Fe13Ni [#38]
functional: r2SCAN meta-GGA
remark: doubtful: it relaxed to a cell whose proportions differ from the given one's by over 8%
unit-cell volume (28 atoms): 337.2 Å³

HfTa15O35 [#6]
functional: r2SCAN meta-GGA
unit cell volume (Z = 1): 704.3 Å³

Fr2MgZnI6 [#164]
functional: r2SCAN meta-GGA
volume of the unit cell: 419.9 Å³
number of formula units Z: 1

NpO2F2 (neptunyl difluoride) [#166]
functional: MACE-MPA-0+D3(BJ) (machine-learned potential)
cell volume V (hexagonal axes): 232.4 Å³
number of formula units Z: 3

CsSe3Cl [#160]
functional: DFT (PBEsol)
unit-cell volume (hexagonal axes, Z = 3): 627.7 Å³
volume per atom: 41.85 Å³

Ti2Pt2Cu2InAl [#115]
functional: PET-OMat-S (machine-learned potential)
unit-cell volume: 122.8 Å³
number of formula units Z: 1

MgMnRh2 [#225]
functional: r2SCAN meta-GGA
conventional cell volume (16 atoms): 227.4 Å³

In2AsAl2P5 [#119]
functional: r2SCAN meta-GGA
cell volume V: 454.4 Å³
number of atoms in the cell: 20

MgSc2CAs [#123]
functional: DFT (PBEsol)
unit-cell volume (5 atoms): 82.52 Å³

Mg3ZnF8 [#71]
functional: SevenNet-l3i5 (machine-learned potential)
unit cell volume: 277.0 Å³
number of formula units Z: 2

SbAl2P2As [#156]
functional: DFT (PBEsol)
conventional cell volume (6 atoms): 144.0 Å³

ZrTiZn [#107]
functional: DFT-LDA
unit-cell volume (6 atoms): 103.0 Å³

Zr6C5 [C2/m]
functional: r2SCAN meta-GGA
unit cell volume (22 atoms): 315.5 Å³
volume per atom: 14.34 Å³

ilmenite-type sodium metaniobate
functional: DFT (PBE)
volume of the conventional unit cell (hexagonal axes): 400.0 Å³
number of atoms in the cell: 30

Mg2Cd3SeTe4 [R3m]
functional: HSE06 hybrid DFT
unit cell volume (hexagonal axes): 997.9 Å³
number of atoms in the cell: 30

tetragonal zirconium(IV) oxide
functional: M06-SX
conventional cell volume: 68.09 Å³
number of atoms in the cell: 6

AgAlP2S6 [#5]
functional: rev-vdW-DF2
unit cell volume (Z = 2): 406.4 Å³
volume per atom: 20.32 Å³

HfTiVInC [#47]
functional: vdW-DF2
unit cell volume (5 atoms): 83.04 Å³

Hf36NiSi17C18 [#187]
functional: r2SCAN meta-GGA
unit-cell volume (72 atoms): 1114 Å³

Sc3Pt3Al8 [#12]
functional: r2SCAN meta-GGA
conventional cell volume (Z = 2): 472.1 Å³
volume per atom: 16.86 Å³

LuSc2F9 [#148]
functional: DFT (PBEsol)
volume of the unit cell (hexagonal axes): 452.8 Å³
number of formula units Z: 3

Cs2WBr6 (cesium hexabromotungstate(IV)) [#225]
functional: r2SCAN+rVV10
cell volume V: 1210 Å³
number of formula units Z: 4

SiC (carborundum) [#12]
functional: HSE06 hybrid DFT
unit cell volume: 171.5 Å³
number of formula units Z: 8

Fe5CoB6 [#38]
functional: DFT (PBE)
volume of the unit cell (Z = 2): 191.0 Å³

CuTaF6 [#12]
functional: r2SCAN+rVV10
unit-cell volume: 223.9 Å³
number of atoms in the cell: 16

chalcopyrite silver gallium ditelluride
functional: DFT (PBE)
unit cell volume: 505.4 Å³
number of atoms in the cell: 16

Pt2AuAl [P4/mmm]
functional: optB86b-vdW
unit cell volume: 61.59 Å³
number of atoms in the cell: 4

La4O [#221]
functional: vdW-DF3-opt2
unit cell volume: 137.7 Å³
number of formula units Z: 1
volume per atom: 27.54 Å³

Y4CuIn [#11]
functional: r2SCAN meta-GGA
unit cell volume: 324.2 Å³
number of formula units Z: 2

Ga2InNSb2 [#8]
functional: HSE06 hybrid DFT
unit cell volume (Z = 2): 280.8 Å³

Lu3Zn4Si2 [#189]
functional: OFR2
unit cell volume: 156.2 Å³
number of atoms in the cell: 9

OsCu5 [#65]
functional: r2SCAN+rVV10
volume of the unit cell (Z = 2): 142.0 Å³
volume per atom: 11.83 Å³